Calculated properties

Crystal  Symmetry  Case  Method  Remark  Result
Y6Mn2Ga  No. 71  -  r2SCAN  -  net magnetic moment 0.00 μB/atom
In2Ga2SbAs3  C2  -  r2SCAN  -  density 5.508 g/cm³; mean distance to the nearest neighbour 2.533 Å; lattice constant a 13.32 Å; lattice constant b 6.014 Å; lattice constant c 6.018 Å; β of the conventional cell 116.5 °
Na3VOS3  Cmc21  electrons  r2SCAN+SOC  The electrons are so heavy that they may hop rather than move in bands, which the calculation assumes  highest power factor over relaxation time (300 K) 9.4 ×10¹⁰ W/(m K² s); highest power factor over relaxation time (600 K) 9.9 ×10¹⁰ W/(m K² s); highest power factor over relaxation time (900 K) 8.7 ×10¹⁰ W/(m K² s)
RaCe2MnS5  No. 140  -  r2SCAN  -  magnetisation 0.11 T
Sr5Co2N4  No. 130  -  r2SCAN  -  rms displacement along one axis at 0 K (Sr) 0.042 Å; rms displacement along one axis at 0 K (Co) 0.044 Å; rms displacement along one axis at 0 K (N) 0.066 Å
C7H6CuIN4  P-1  -  HSE06  -  calculated band gap 2.48 eV
zircon-type ScPO4  I41/amd  interstitial Zn  r2SCAN, against HSE06's band edges  -  defect's donor level, below the conduction-band bottom 1.54 eV; defect's acceptor level, above the valence-band top 5.50 eV; defect's deepest level, from the nearer band edge 1.54 eV
Be3B  No. 62  -  r2SCAN  -  formation energy 0.06 eV/atom
Pd5AgGa  P4/mmm  -  r2SCAN  -  mean Bader charge (Pd) -0.17 e; mean Bader charge (Ag) 0.15 e; mean Bader charge (Ga) 0.71 e
Rb2SrU2S7  No. 139  -  r2SCAN+rVV10  -  sizes of spin moments (with spin-orbit coupling, U) 1.05 μB
hexagonal delafossite CuScO2  -  no spin  r2SCAN  -  density 4.59 g/cm³; cohesive energy 5.99 eV/atom
Rb3UCl6  P21/c  -  r2SCAN+U  -  net magnetic moment 0.30 μB/atom